First-principles data

PdTi2S4 [C2/m] by r²SCAN → Pd 4d PDOS at E_F (states/eV/Pd atom) 0.44, Ti 3d PDOS at E_F (states/eV/Ti atom) 0.29, S 3p PDOS at E_F (states/eV/S atom) 0.12